Computed values

compound & space group & method & result \\
\hline
BiCdFeO$_4$ & Cmcm & r2SCAN+U & cell volume V 413.6 Å³; number of atoms in the cell 28 \\
CsCl-type MgPd & Pm-3m & r2SCAN & unit-cell volume (Z = 1) 31.40 Å³ \\
Hf$_3$C$_2$ & P-3m1 & r2SCAN & volume of the conventional unit cell (Z = 1) 74.34 Å³ \\
Ca6AgGa5 & Cmmm & r2SCAN & unit cell volume 586.0 Å³; number of atoms in the cell 24; volume per atom 24.42 Å³ \\